orthorhombic Ta₆MoW₄Co (Imm2) by MACE-MPA-0 (machine-learned potential) => volume of the conventional unit cell 399.0 Å³, number of atoms in the cell 24